r2SCAN gives Al5 Cu1 Rh6 (Cmmm, No. 65) a n(Rh 4d) per atom summed over filled states of 8.5, a DOS-weighted average of E − E_F over occupied Rh 4d states of -2.96 eV, a n(Cu 3d) per atom summed over filled states of 9.7, a DOS-weighted average of E − E_F over occupied Cu 3d states of -2.39 eV, a n(Al 3p) per atom summed over filled states of 2.0 and a DOS-weighted average of E − E_F over occupied Al 3p states of -4.30 eV.

r2SCAN predicts that Ag1 Ca1 F3 (Cmmm, No. 65) has a valence-band separation E_v1 − E_v2 of 0.62 eV.

HISS predicts that Co2 Cu2 Ni3 (Cm, No. 8) has an average DOS within approximately ±0.2 eV of the Fermi level of 0.191 states/eV per atom, a spin polarization near E_F of 6.36 % and a largest on-site spin moment of 2.372 μB.

r2SCAN gives Zr3Cu4Ga4 (Immm) a V/N of 16 Å3/atom.